r²SCAN gives Al2B2Mn4Mo2Zn5 (Cmmm, no. 65) a cell volume of 393.9 Å³, a number of atoms in the cell of 30 and a volume per atom of 13.13 Å³.
SevenNet-0 (machine-learned potential) gives BiO6Pb2Sc (Fm-3m, no. 225) a unit cell volume (Z = 4) of 585.7 Å³.
r2SCAN+D3(BJ) gives H12N3OPSn6 (R3m, no. 160) a cell volume (hexagonal axes, Z = 3) of 1132 Å³.
PET-OMAD-S (machine-learned potential) gives Sc4InYN6 (Cm) a unit cell volume of 285.6 Å³, a number of formula units Z of 2 and a volume per atom of 11.90 Å³.
r²SCAN predicts that Cr2CsO8Pm (P-3m1, no. 164) has a unit-cell volume (12 atoms) of 246.1 Å³.
GGA-PBEsol predicts that SrCaWO5 (P1) has a conventional cell volume (Z = 1) of 127.1 Å³.
optB86b-vdW gives NiSc (Pm-3m, no. 221) a unit-cell volume of 30.90 Å³, a number of atoms in the cell of 2 and a volume per atom of 15.45 Å³.
GGA-PBEsol gives Cu2MgSSiTe3 (Cm, no. 8) a unit cell volume (Z = 2) of 394.8 Å³ and a volume per atom of 24.67 Å³.
r²SCAN gives B2MnTc (I4_1md, no. 109) a volume of the unit cell (16 atoms) of 148.0 Å³ and a volume per atom of 9.250 Å³.
PBEsol+D3 predicts that MgSe4Te2Zn5 (P3m1, no. 156) has a cell volume (12 atoms) of 298.0 Å³.
HSE06 gives MnO4Te (P2/c, no. 13) a conventional cell volume of 141.6 Å³ and a number of formula units Z of 2.
PBE0 predicts that As2Zn3 (P4_2/nmc, no. 137) has a cell volume V of 828.0 Å³ and a number of atoms in the cell of 40.
r2SCAN+rVV10 gives CuLiTe (P4/nmm, no. 129) a conventional cell volume (Z = 2) of 113.2 Å³.
r2SCAN+SOC gives AuNi4Sc (F-43m, no. 216) a cell volume V of 307.4 Å³, a number of formula units Z of 4 and a volume per atom of 12.81 Å³.
r²SCAN gives AlGaIn2Te4 (I-42m, no. 121) a conventional cell volume (16 atoms) of 497.9 Å³.
r2SCAN+rVV10 gives CoInSn (P4/mbm) a cell volume of 217.9 Å³ and a number of formula units Z of 4.